DFT results

crystal & space group & theory & remark & result \\
\hline
NaScCu2Cl6 & R-3 & HSE06 & - & cell volume (hexagonal axes) 710.5 Å³; number of formula units Z 3; volume per atom 23.68 Å³ \\
Y3CuIn2Al3 & P-62m & PET-OMAD-S (machine-learned potential) & - & cell volume 189.9 Å³; number of formula units Z 1 \\
Sr4ZnHg3O8 & R-3m & HSE06 & - & cell volume (hexagonal axes, 48 atoms) 971.2 Å³ \\
Pb2S3 & R-3m & r2SCAN+rVV10 & - & cell volume (hexagonal axes) 366.3 Å³; number of formula units Z 3 \\
ZrRh2Au & P4/mmm & TM & - & cell volume (Z = 1) 63.36 Å³ \\
WIrO4 & Cmmm & PBE & - & cell volume (12 atoms) 136.0 Å³ \\
C49 hafnium disilicide & Cmcm & MACE-MPA-0 (machine-learned potential) & - & cell volume (12 atoms) 193.4 Å³ \\
Ag2Pd(NO2)4 & P2_1/c & r2SCAN & - & cell volume (60 atoms) 792.0 Å³; volume per atom 13.20 Å³ \\
Cd4Sb2S & I4/mmm & PET-MAD-S 1.6 (machine-learned potential) & - & cell volume (14 atoms) 388.6 Å³ \\
lithium disulfide (LiS) & P6_3/mmc & r2SCAN+rVV10 & - & cell volume 129.0 Å³; number of atoms in the cell 8; volume per atom 16.13 Å³ \\
Cu7Ag & P4/mmm & r2SCAN & - & cell volume 97.68 Å³; number of atoms in the cell 8 \\
Au3Cu3In2Sn & P3m1 & PET-OMAD-S (machine-learned potential) & - & cell volume (9 atoms) 164.0 Å³; volume per atom 18.22 Å³ \\
La2ZnGe3 & Fmmm & r2SCAN & - & cell volume 1111 Å³; number of atoms in the cell 48 \\
VMo3B4 & P-1 & PET-OMAD-S (machine-learned potential) & - & cell volume (Z = 2) 158.1 Å³ \\
ScPtRhIn & F-43m & PBEsol & - & cell volume 265.9 Å³; number of formula units Z 4 \\
ordered HgS0.5Te0.5 & R3m & RPBE & - & cell volume (hexagonal axes) 394.8 Å³; number of atoms in the cell 12 \\
Ru6Cu2IrCo6 & Cm & r2SCAN & not the ground state & cell volume 379.2 Å³; number of atoms in the cell 30; volume per atom 12.64 Å³ \\
L12 Pd3Au & Pm-3m & PET-OMAD-S (machine-learned potential) & - & cell volume (4 atoms) 60.49 Å³; volume per atom 15.12 Å³ \\
Cu3ZnBeO5 & Pmna & r2SCAN+U & - & cell volume (Z = 4) 406.0 Å³ \\
YZrGe2 & Pbcm & r2SCAN+rVV10 & - & cell volume (16 atoms) 327.4 Å³ \\
AlBP2 & Pmn2_1 & HSE06 & - & cell volume 125.0 Å³; number of atoms in the cell 8 \\
TaMoSi3C5 & R3m & SevenNet-l3i5 (machine-learned potential) & - & cell volume (hexagonal axes, Z = 3) 349.7 Å³ \\
dibarium trisilicate (Ba2Si3O8) & P2_1/c & rigid-ion Morse (force field) & - & cell volume 843.3 Å³; number of formula units Z 4 \\
Ba2AuAs & Fm-3m & PBEsol & - & cell volume 481.7 Å³; number of atoms in the cell 16 \\